Compound, Space group, System, measured, Theory, Remark, Result
scacchite (MnCl2), R-3m, -, -, GGA-PBE, -, spin moment of Mn 4.35 μB
HfNCl, R-3m, -, -, r2SCAN+rVV10, -, mean on site force constant (Hf) 341 N/m; mean on site force constant (N) 297 N/m; mean on site force constant (Cl) 84 N/m
Rh4Sn3Ge, Pm, -, -, r²SCAN, -, colour CIELAB (L*) 78; colour CIELAB (a*) -1; colour CIELAB (b*) 6; colour CIELAB (C*) 7
amorphous Co2FeSi, -, -, -, r²SCAN, a learned potential made the glass; some cells are partly ordered, density 7.41 g/cm³
Bi3Se3O, P6_3/m, -, -, SCAN+rVV10, doubtful, density of states within about 0.4 eV of the Fermi level 0.301 states/eV per atom
Cu3V2O8, P2_1/c, -, -, HSE, -, computed least direct gap 3.27 eV
Na3Cd2SbS6, C2/m, -, -, r²SCAN, -, distance to the next valence band 0.01 eV
CrRh2, -, "(10-10) film, about 12 Å thick, with Pd for the outermost Rh", -, GGA-PBEsol, -, computed band gap 0.00 eV
CoPd12In3, P4/mmm, -, -, r²SCAN, -, "electrons per atom (filled shells, Co 3d) 7.5; band centre from the Fermi level (filled shells, Co 3d) -2.62 eV; electrons per atom (filled shells, Pd 4d) 9.3; band centre from the Fermi level (filled shells, Pd 4d) -2.56 eV; electrons per atom (filled shells, In 5s) 1.1; band centre from the Fermi level (filled shells, In 5s) -6.00 eV"
FePt2, Cmcm, -, -, r²SCAN, -, states at the Fermi level 0.65 per eV per atom
Ca4PuTe5, I4/mmm, -, -, r2SCAN+rVV10, -, net magnetic moment 0.60 μB per atom
Ba2WMoO8, I-4, -, -, r²SCAN, -, electron Frohlich coupling 6.20; hole Frohlich coupling 7.85; mean longitudinal polar phonon 39 meV
Pb2Cl5F, I4mm, -, -, PET-MAD-S 1.6 (machine-learned potential), doubtful: the cell and its end members may not have kept one structure, energy of mixing from PbF3 and PbCl3 in the Fm-3m structure -2.766 meV/atom
TiFe14Al, Cmmm, -, -, r2SCAN with spin–orbit coupling, -, spin magnetisation 2.05 T
Cu (111) (Fm-3m)/SmRh (111) (Pm-3m) interface, -, -, -, r2SCAN+rVV10, -, work of separation 3.27 J/m²; shortest distance across 2.53 Å; contact potential 1.27 eV
α-ZrSi, Pnma, at 300 K, ZrSi (phase not stated): thermal conductivity = 15.6 W/(m K) (293 K), r²SCAN, "metallic, and in good metals electrons carry most of the heat; the lattice part leaves out scattering by electrons, so may be too high", electronic thermal conductivity by Wiedemann Franz at 300 K 37 W/(m K); lattice thermal conductivity 29 W/(m K); isotopically pure lattice thermal conductivity 32 W/(m K); lattice thermal conductivity in 100 nm grains 14 W/(m K); lattice thermal diffusivity 14 mm²/s; isochoric heat capacity 2.06 MJ/(m³ K); heat capacity weighted anharmonic linewidth percent of frequency 0.34
BeS0.031Te0.969, F-43m, randomly substituted solid solution, -, r²SCAN, -, mixing energy 9.2 meV/atom; interaction parameter 0.616 eV per shared site; density 4.97 g/cm³; volume above Vegard's law 0.0 %
BaHgO2, R-3m, -, -, r²SCAN, -, density 6.44 g/cm³; energy above competing phases -171 meV/atom; cohesive energy 3.82 eV/atom
AlTa2O6, P4_2/mnm, -, -, r²SCAN, -, largest atomic moment 0.18 μB; magnetisation 0.00 T; lead of parallel spins over the best other order -11 meV per magnetic atom
"amorphous AlSiON (21.1 at.% Al, 19.5 at.% Si, 36.8 at.% O and 22.6 at.% N)", -, -, -, a learned potential, -, density 2.824 g/cm³; number density 84.094 atoms/nm³; mean coordination of the cations 4.152
Au4Ga3, I4/mmm, -, -, GGA-PBEsol, -, lowest optical phonon at the zone centre (negative if imaginary) 27.25 cm⁻¹
LaZrIn6, P4/mmm, -, -, r²SCAN, -, interband ε2 (3 eV) 12; interband ε2 (5 eV) 9.1
Ni6CuB2, Immm, -, -, r²SCAN, -, states at the Fermi level 0.49 per eV per atom
NiVO3, P-1, "(010) surface plane, outermost layer O, subsurface Ni, from the bulk band edges", -, r2SCAN+U, -, surface ionization energy 5.43 eV
Hg(NO3)I, Pnma, "(013) surface, ending in half a plane of I over half a plane of O, half a plane of O, half a plane of N, half a plane of O, half a plane of Hg, half a plane of Hg, half a plane of O, half a plane of N, half a plane of O, half a plane of O, half a plane of I and I", -, r2SCAN+rVV10, -, surface energy 0.25 J/m²
Ca0.5Sr0.5HfO3/KNbO3 heterostructure on Ca0.5Sr0.5HfO3(001), -, -, -, a dielectric-dependent hybrid with spin–orbit coupling, this method failed a lab check: barrier for electrons, electron barrier from the first layer into the second -3.06 eV
Y2O(CN2)2, C2/c, at 300 K, -, r²SCAN, -, lattice thermal conductivity within one 100 nm grain (a) 3.2 W/(m K); lattice thermal conductivity within one 100 nm grain (b) 3.2 W/(m K); lattice thermal conductivity within one 100 nm grain (c) 3.7 W/(m K)
Ta2Ir2GaSb, I-42d, -, -, r²SCAN, -, mean electron effective mass 0.35 electron masses
K2CdF6, Fm-3m, -, -, HSE, without LO-TO splitting, highest zone-center phonon frequency 481 cm⁻¹
BaSrCu2O4, Amm2, "(100) surface plane, outermost layer SrCuO2, subsurface BaCuO2, from the bulk band edges", -, HSE, -, surface ionization energy 4.68 eV
BaAuSF, Cmme, "Au vacancy defect (Vac(Au)), in the growth that favours it most", -, r2SCAN with HSE06 band edges, -, formation energy with Fermi level at valence band top (charge +1) 1.62 eV; formation energy with Fermi level at valence band top (charge 0) 0.92 eV; formation energy with Fermi level at valence band top (charge -1) 0.97 eV
(NH4)4KMgZn6In2F21, P1, -, -, "derived from HSE06, and from the study of self-trapping (r2SCAN, with the carrier's self-interaction removed), with any spin-orbit correction", -, "computed band gap, with any spin-orbit shift, less the depth of the self-trapped hole's level 1.59 eV"